Simulation summary

At the HSE06 level, Li2MgSiTe4 in I-42m shows a calculated band gap of 2.29 eV.